BaZrSi3O9 in P-6c2
functional: DFT (r2SCAN)
elastic constant (C11): 171 GPa
elastic constant (C12): 68.6 GPa
elastic constant (C13): 79.6 GPa
elastic constant (C33): 188 GPa
elastic constant (C44): 51.6 GPa

CaV3O7 in Pnma
functional: r2SCAN+U
elastic constant (C11): 46.0 GPa
elastic constant (C12): 48.2 GPa
elastic constant (C13): 17.2 GPa
elastic constant (C22): 235 GPa
elastic constant (C23): 41.0 GPa
elastic constant (C33): 187 GPa

D024 HfPd3 in P63/mmc
functional: DFT (r2SCAN)
elastic constant (C11): 330 GPa
elastic constant (C12): 136 GPa
elastic constant (C13): 124 GPa
elastic constant (C33): 338 GPa
elastic constant (C44): 76.8 GPa

(N2H5)4(P4O12) in P-1
functional: r2SCAN+rVV10
elastic constant (C11): 50.3 GPa
elastic constant (C12): 22.3 GPa
elastic constant (C13): 13.7 GPa
elastic constant (C22): 49.8 GPa
elastic constant (C23): 20.5 GPa
elastic constant (C33): 35.7 GPa

CaMg5Cu2 in Immm
functional: DFT (r2SCAN)
elastic constant (C11): 50.6 GPa
elastic constant (C12): 34.1 GPa
elastic constant (C13): 39.9 GPa
elastic constant (C22): 84.9 GPa
elastic constant (C23): 24.4 GPa
elastic constant (C33): 64.1 GPa

Ag2ScAsSe4 in Imma
functional: DFT (r2SCAN)
elastic constant (C11): 103 GPa
elastic constant (C12): 58.5 GPa
elastic constant (C13): 52.2 GPa
elastic constant (C22): 108 GPa
elastic constant (C23): 49.1 GPa
elastic constant (C33): 106 GPa

KBa2ReN4 in P21
functional: DFT (r2SCAN)
elastic constant (C44): 29.5 GPa
elastic constant (C55): 22.7 GPa
elastic constant (C66): 7.2 GPa
elastic constant (C15): 5.2 GPa
elastic constant (C25): -12.0 GPa
elastic constant (C35): -8.9 GPa

Mn2Fe in C2/c
functional: DFT (r2SCAN)
elastic constant (C44): 47.8 GPa
elastic constant (C55): 59.4 GPa
elastic constant (C66): 83.1 GPa
elastic constant (C15): 3.8 GPa
elastic constant (C25): -0.8 GPa
elastic constant (C35): -9.1 GPa

TiTa2Si6 in C222
functional: DFT (r2SCAN)
elastic constant (C44): 129 GPa
elastic constant (C55): 133 GPa
elastic constant (C66): 157 GPa

ordered ZnTe0.5Se0.5 in P3m1
functional: r2SCAN+rVV10
elastic constant (C11): 95.1 GPa
elastic constant (C12): 43.6 GPa
elastic constant (C13): 32.9 GPa
elastic constant (C33): 116 GPa
elastic constant (C44): 21.6 GPa
elastic constant (C14): -0.8 GPa

CaIrInSn in Cmc21
functional: DFT (r2SCAN)
elastic constant (C11): 148 GPa
elastic constant (C12): 48.7 GPa
elastic constant (C13): 83.5 GPa
elastic constant (C22): 116 GPa
elastic constant (C23): 50.5 GPa
elastic constant (C33): 118 GPa

Sr3Pt7Au2 in R-3m
functional: DFT (r2SCAN)
elastic constant (C11): 214 GPa
elastic constant (C12): 104 GPa
elastic constant (C13): 91.6 GPa
elastic constant (C33): 241 GPa
elastic constant (C44): 43.1 GPa
elastic constant (C14): 6.5 GPa

FeCo4Ni7 in P-1
functional: DFT (r2SCAN)
elastic constant (C45): 1.0 GPa
elastic constant (C46): 43.2 GPa
elastic constant (C56): -2.6 GPa

Ca6Ge2O in P21/c
functional: DFT (r2SCAN)
elastic constant (C44): 38.8 GPa
elastic constant (C55): 35.1 GPa
elastic constant (C66): 31.1 GPa
elastic constant (C15): 0.3 GPa
elastic constant (C25): -0.7 GPa
elastic constant (C35): 0.1 GPa

Ca7Pd2Ag2 in Imm2
functional: DFT (r2SCAN)
elastic constant (C11): 50.1 GPa
elastic constant (C12): 31.9 GPa
elastic constant (C13): 30.3 GPa
elastic constant (C22): 46.6 GPa
elastic constant (C23): 22.3 GPa
elastic constant (C33): 49.1 GPa

ZrTa3Ni2 in Fmm2
functional: DFT (r2SCAN)
elastic constant (C44): 56.0 GPa
elastic constant (C55): 62.3 GPa
elastic constant (C66): 67.9 GPa